Simulation summary

- C2 Ga1 Si1 Ti4 [P6̄m2]: PET-OMat-S (machine-learned potential) unit-cell volume (8 atoms) 107.1 Å³
- O4 Ti1 V1 [Pnc2]: WC unit-cell volume (Z = 2) 118.5 Å³
- Ca1 Ga4 [I4/mmm]: HSE unit-cell volume (10 atoms) 204.1 Å³
- BaY2WTe6 [P-1]: r²SCAN unit-cell volume 2939 Å³, number of formula units Z 8
- Cu1 Ga1 Hf1 [P6̄2m]: r2SCAN+SOC unit-cell volume 141.8 Å³, number of atoms in the cell 9
- Ba2 Cd1 H6 [Fm3̄m]: GGA-PBEsol unit-cell volume 516.3 Å³, number of formula units Z 4
- α-PbO2-type GeO2 [Pbcn]: MACE-MPA-0+D3(BJ) (machine-learned potential) unit-cell volume (12 atoms) 112.8 Å³
- As1 Ba2 Pd8 [Amm2]: r²SCAN unit-cell volume (Z = 2) 438.5 Å³
- Ca3 Lu8 O16 Sr1 [P4̄m2]: r²SCAN unit-cell volume 424.8 Å³, number of formula units Z 1
- Cd1 In1 Pt1 [P4/nmm]: r²SCAN unit-cell volume (6 atoms) 130.8 Å³
- Al4 V11 [P4₂/mnm]: r²SCAN unit-cell volume (30 atoms) 418.8 Å³
- Mg1 Ta1 Zn2 [Fm3̄m]: DFT-LDA unit-cell volume (Z = 4) 244.7 Å³, volume per atom 15.29 Å³
- Cd1 P4 [P2₁/c]: revTPSS unit-cell volume (Z = 2) 205.1 Å³, volume per atom 20.51 Å³
- maricite-type NaMnPO₄: r²SCAN unit-cell volume 331.0 Å³, number of atoms in the cell 28, volume per atom 11.82 Å³
- Ga5N4As [Imm2]: GGA-PBEsol unit-cell volume (20 atoms) 262.1 Å³
- KReBr6 [R-3]: PET-OMat-S (machine-learned potential) unit-cell volume (hexagonal axes) 863.8 Å³, number of atoms in the cell 24
- Mn1 Pd1 [P4/mmm]: GGA-PBEsol unit-cell volume 27.88 Å³, number of atoms in the cell 2, volume per atom 13.94 Å³
- chalcopyrite AgInTe₂: GGA-PBEsol unit-cell volume (Z = 4) 528.0 Å³
- Al2 La1 O6 Y1 [R32]: GGA-PBE unit-cell volume (hexagonal axes, 30 atoms) 325.5 Å³
- NbMoF6 [P4/mmm]: GGA-PBEsol (remark: doubtful: the cell isn't fully relaxed) unit-cell volume (Z = 1) 131.7 Å³
- Au1 In2 Pt11 Sc2 [I4/mmm]: r²SCAN unit-cell volume (32 atoms) 517.1 Å³, volume per atom 16.16 Å³
- palmierite-type Ba₃Nb₂O₈: r2SCAN+rVV10 unit-cell volume (hexagonal axes) 668.1 Å³, number of atoms in the cell 39, volume per atom 17.13 Å³
- Hg1 Mn5 Se2 Te4 [P3m1]: GGA-PBEsol unit-cell volume (12 atoms) 349.9 Å³
- Cu2 Ge1 Se3 [P31m]: GGA-PBEsol unit-cell volume (Z = 2) 256.2 Å³, volume per atom 21.35 Å³